First-principles data

[DFT-r2SCAN] V-W-Cr compound VW4Cr5 in P4/mmm: energy above the ground-state hull = 147 meV atom⁻¹, atomization energy per atom = 5.29 eV per atom, electronic density of states at the Fermi level N(EF) = 0.34 per eV per atom, bare linear specific-heat coefficient γb = 8.0 mJ/(mol K²), density = 12.88 g/cc, energy of formation including the spin-orbit interaction = 0.112 eV per atom
[DFT-r2SCAN] Sr in Im-3m: direction-averaged CLTE at 300 K = 25.98 ×10⁻⁶ K⁻¹, average Grüneisen parameter at 300 K = 1.085, heat capacity at constant pressure (300 K) = 26.34 J/(mol K), entropy (298.15 K) = 55.76 J/(mol K) [expt.: Sr (Fm-3m): linear thermal expansion coefficient = 23 10⁻⁶/K, Grüneisen parameter = 0.93, standard entropy = 54.4 J/(mol K) (298 K); Sr (α, Fm-3m): heat capacity = 26.4 J/(mol K) (300 K)]